## TaRhP (P-62m)
DFT-r2SCAN results
ρλ along the worst axis: 36.3 ×10⁻¹⁶ Ω m²